DFT results

We ran r2SCAN+U on Na4FeSbO6 (C2) and found that its electron band mass is 5.30 m₀.